Calculated properties

L12 ytterbium trialuminide by r2SCAN → cell volume (4 atoms) 73.96 Å³, volume per atom 18.49 Å³
RbSmS$_2$ (R$\bar{3}$m, #166) by r2SCAN → volume of the unit cell (hexagonal axes) 344.5 Å³, number of atoms in the cell 12, volume per atom 28.71 Å³
Ag$_4$RuO$_5$ (P$\bar{1}$, #2) by r2SCAN → volume of the conventional unit cell (20 atoms) 292.0 Å³
AgIn$_2$SbTe$_2$ (I$\bar{4}$m2, #119) by r2SCAN+SOC → cell volume (Z = 2) 414.5 Å³